Computed values

When Mg11In9Ga4 (Cmmm) is calculated with r²SCAN, the nearest neighbours (Mg–Ga) is 2.84 Å, the nearest neighbours (In–Ga) is 3.02 Å and the nearest neighbours (Mg–In) is 3.08 Å.
We ran SG4 on TlGaSTe (P3m1) and found that its density of states within about 0.2 eV of the Fermi level is 0.106 states/eV per atom.
When MnPt2Ni2 (C2/m) is calculated with PBEsol+DMFT, the largest lasting moment of a d shell in the paramagnet is 3.590 μB and the largest instantaneous moment of a d shell is 3.744 μB.
When Rb2NbI5Cl (I4mm) is calculated with r2SCAN+rVV10, the nearest neighbours (Nb–Cl) is 2.35 Å, the nearest neighbours (Nb–I) is 2.73 Å and the nearest neighbours (Rb–I) is 3.88 Å.
We ran r2SCAN, calibrated on TaNb2VIr4Ge4 (Pmm2) (element: Ir) and found that its isomer shift of ¹⁹³Ir is 1.29 mm/s.
When the (011) facet of BaFe2S4 (Cccm) is calculated with r²SCAN, the surface ionization energy is 5.70 eV.
We ran r²SCAN on Zn8Se7S (F-43m) and found that its Frohlich mass (hole) is 0.65 m_e and its Frohlich mass (electron) is 0.14 m_e.
When RhSb3S8 (R-3m) (absolute temperature 600 K) is calculated with r2SCAN+rVV10, the median speed (heat carriers along the worst direction) is 1.4 km/s and the median lifetime (heat carriers along the worst direction) is 31 ps.
We ran HSE on an Al_Zn center in Mg2ZnSeS2 (Cmc21) (remark: further charges may be stable) and found that its transition level above valence band (+1/0) is 3.75 eV, its transition level below conduction band (+1/0) is 0.06 eV, its transition level above valence band (0/-1) is 3.77 eV and its transition level below conduction band (0/-1) is 0.04 eV.
When a V_Ga center in AgCuGa2Se4 (I-4) (2d position, fractional coordinates 0, 0.5, 0.75) is calculated with r2SCAN with HSE06 band edges (remark: further charges may be stable), the transition level above valence band (-1/-2) is 0.37 eV, the transition level below conduction band (-1/-2) is 0.94 eV, the transition level above valence band (-2/-3) is 1.24 eV and the transition level below conduction band (-2/-3) is 0.06 eV.
We ran r²SCAN on SrPt2Ga (R-3m) and found that its states at the Fermi level per eV per atom of its element (Sr 4d) is 0.28, its states at the Fermi level per eV per atom of its element (Pt 5d) is 0.22, its states at the Fermi level per eV per atom of its element (Ga 4s) is 0.050 and its states at the Fermi level per eV per atom of its element (Ga 4p) is 0.48.
When Ga2Al4PNAs4 (Cm) (shear strain of +3% between the [001] and [010] directions) is calculated with HSE, the computed smallest direct gap is 1.065 eV, the energy relative to the unstrained cell is 3.158 meV/atom and the shear stress is 1.689 GPa.
When Y2CoAl8 (P4/mmm) is calculated with r²SCAN (remark: metallic, and in good metals electrons carry most of the heat), the bulk over shear modulus is 1.22, the longitudinal sound speed is 7.11 km/s, the transverse sound speed is 4.45 km/s, the mean sound speed is 4.90 km/s, the Debye temperature is 559 K and the minimum lattice thermal conductivity is 1.3 W/(m K).
We ran r²SCAN on ZrNi2Al5 (I4/mmm) and found that its mean linear thermal expansion (1000 K) is 12.0 ppm/K and its mean linear thermal expansion (1300 K) is 12.1 ppm/K.
We ran PET-OMat-S (machine-learned potential) on CdSnAsP (C2) (C2-type order, 67% pairs of dissimilar atoms) and found that its volume is 27.8 Å³/atom.
When a Nb4O5 (101) (P42/nmc)/InSe (0001) (P-6m2) stack is calculated with r2SCAN+rVV10 (remark: this method failed a lab check: work of separation), the work of separation is 0.99 J/m².